Calculated properties

At the PBE level, Mg2Ni3N (R-3m) shows a density of states within about 0.2 eV of the Fermi level of 0.506 states/eV per atom.

According to r2SCAN, cubic SrSiF6 (strontium fluorosilicate) (No. 225) has a density of 2.77 g/cm³, an energy above competing phases of 42 meV/atom and a cohesive energy of 5.23 eV/atom.